First-principles data

With r²SCAN, we obtain for NdMn4Al8 (I4/mmm) (remark: With all its spins parallel, the crystal lies 7.5 meV per spin above this order in r2SCAN, which is far less than in the model. So its spins don't follow the model, and none of these values can be relied on) an energy width of the spin-wave spectrum of 280 meV and a speed of the fastest magnons of 89 km s⁻¹.
Calculations on Y6AgIn (I4/mmm) with r²SCAN yield an energy width of the spin-wave spectrum of 544 meV and a speed of the fastest magnons of 75 km s⁻¹.
With r²SCAN, we obtain for Ti4MoCu (P4/mmm) an energy width of the spin-wave spectrum of 125 meV.
With r²SCAN, we obtain for AlFe2Si (P4/mmm, No. 123) an energy width of the spin-wave spectrum of 135 meV.